HSE06@PBE gives cubic NaH (Fm-3m) a calculated band gap of 4.87 eV.